- Y3PdMg2 in P4/mmm: PBEsol unit-cell volume 146.0 Å³, number of atoms in the cell 6